## Ag<sub>4</sub>SnSe<sub>2</sub>S<sub>2</sub> (space group #113)
PBEsol results
unit cell volume: 403.0 Å³
number of atoms in the cell: 18

## AgCu<sub>2</sub>Pt (space group #119)
r2SCAN results
unit cell volume: 111.7 Å³
number of formula units Z: 2
volume per atom: 13.96 Å³

## Ba2ScO3F (space group P4/nmm)
r2SCAN results
unit cell volume (14 atoms): 234.4 Å³

## Fe<sub>7</sub>Pd<sub>9</sub> (space group #139)
r2SCAN results
remark: not the ground state
unit cell volume: 450.5 Å³
number of atoms in the cell: 32

## Ba3SrNi2Bi2O12 (space group P-4m2)
CHGNet 0.3.0 (machine-learned potential) results
unit cell volume: 289.6 Å³
number of atoms in the cell: 20

## BaAg2SiO4 (space group I222)
r2SCAN results
unit cell volume: 235.5 Å³
number of atoms in the cell: 16

## Hf<sub>2</sub>CN (space group #123)
PET-OMAD-S (machine-learned potential) results
unit cell volume (4 atoms): 47.15 Å³

## In2PAs (space group P3m1)
PBE results
unit cell volume: 112.0 Å³
number of atoms in the cell: 4
volume per atom: 28.01 Å³

## BaFe2AmO5 (space group P4/mmm)
r²SCAN+U results
unit cell volume (Z = 1): 119.6 Å³

## Sn<sub>3</sub>MoSe<sub>8</sub> (space group #25)
rev-vdW-DF2 results
unit cell volume: 292.0 Å³
number of formula units Z: 1
volume per atom: 24.34 Å³

## PtCu<sub>6</sub>Ge (space group #187)
r2SCAN results
unit cell volume: 99.88 Å³
number of atoms in the cell: 8
volume per atom: 12.49 Å³

## β-MoGe<sub>2</sub> (space group #139)
r2SCAN results
unit cell volume: 90.30 Å³
number of atoms in the cell: 6